Computed values

According to r2SCAN, CsAm(SO4)2 [P-3] has a net moment of 0.00 μB/atom. At the r2SCAN level, monoclinic TlCoFe2Te3 [P2_1/m] shows a net moment of 1.01 μB/atom. According to r²SCAN+rVV10, NpOF<sub>3</sub> [No. 12] has a net moment of 0.40 μB/atom. At the PBEsol level, ScMnPt<sub>2</sub> [No. 123] (-3.6% biaxial strain in the (001) plane, other dimensions held) shows a net moment of 0.95 μB/atom. According to r²SCANh, Cu<sub>16</sub>In<sub>7</sub>Al<sub>8</sub>SbSe<sub>16</sub>S<sub>16</sub> [No. 1] has a net moment of 0.00 μB/atom. At the r2SCAN level, NiTiSb<sub>2</sub>O<sub>8</sub> [No. 65] shows a net moment of 0.17 μB/atom. According to r2SCAN, pyrochlore Eu<sub>2</sub>Hf<sub>2</sub>O<sub>7</sub> has a net moment of 1.09 μB/atom. At the r²SCAN+U level, CrTiO4 [Cmmm] shows a net moment of 0.33 μB/atom. At the r²SCAN+rVV10 level, BaPuBr6 [R-3] shows a net moment of 0.50 μB/atom. According to r2SCAN, Be<sub>2</sub>ZrN<sub>2</sub> [No. 194] has a net moment of 0.00 μB/atom. According to r²SCAN+rVV10, CrIrTe<sub>4</sub> [No. 12] has a net moment of 0.00 μB/atom. According to r2SCAN, Np2AmO6 [P-3m1] has a net moment of 1.22 μB/atom. At the r2SCAN level, YCu<sub>4</sub>Al<sub>2</sub> [No. 65] shows a net moment of 0.00 μB/atom. According to HSE06, GaTi<sub>2</sub>(PO<sub>4</sub>)<sub>3</sub> [No. 167] has a net moment of 0.00 μB/atom. At the r²SCAN+U level, Mn<sub>3</sub>Cr<sub>2</sub>Sb(PO<sub>4</sub>)<sub>6</sub> [No. 1] shows a net moment of 0.00 μB/atom. At the SOGGA level, a PdNi<sub>3</sub>(10-10) slab [No. 166] (5.9 Å film) shows a net moment of 0.62 μB/atom. According to revTPSS, Fe<sub>2</sub>As [No. 129] (remark: in its own antiferromagnetic order) has a net moment of 0.00 μB/atom. At the LDA level, cubic perovskite SmNiO<sub>3</sub> (started as P4/mmm) shows a net moment of 0.97 μB/atom. According to r²SCAN+U, orthorhombic TlFeO3 [Pnma] has a net moment of 0.00 μB/atom. At the r2SCAN level, HfNi4Be2Si2 [P4/mmm] shows a net moment of 0.00 μB/atom. According to PBE, NiCr2O4 [Fd-3m] has a net moment of 0.57 μB/atom. When it is measured, the saturation moment per atom is 0.043 μB (spinel). According to r²SCAN+U, FeHfSbO<sub>6</sub> [No. 102] has a net moment of 0.00 μB/atom. According to r²SCAN+U, CsBaNpBr6 [P-31c] has a net moment of 0.44 μB/atom. According to r2SCAN, Ca<sub>2</sub>RhIr<sub>3</sub> [No. 166] has a net moment of 0.00 μB/atom. According to r²SCAN+rVV10, downeyite (SeO<sub>2</sub>) has a net moment of 0.00 μB/atom. According to r²SCAN+U+rVV10, TiO(SO<sub>3</sub>) [No. 19] has a net moment of 0.00 μB/atom. At the HSE06 level, La<sub>10</sub>Bi<sub>8</sub>O<sub>27</sub> [No. 1] shows a net moment of 0.00 μB/atom. According to LDA, MnRhCoSi [No. 216] (-2% biaxial strain in the (001) plane) has a net moment of 1.21 μB/atom. At the r2SCAN level, AgPd<sub>3</sub>O<sub>6</sub> [No. 65] shows a net moment of 0.08 μB/atom. At the r2SCAN level, CaYAl [No. 194] shows a net moment of 0.00 μB/atom. At the r2SCAN level, PuRhGa [P-62m] shows a net moment of 0.00 μB/atom. According to r²SCAN+rVV10, MnGe2Te4 [R-3m] has a net moment of 0.00 μB/atom.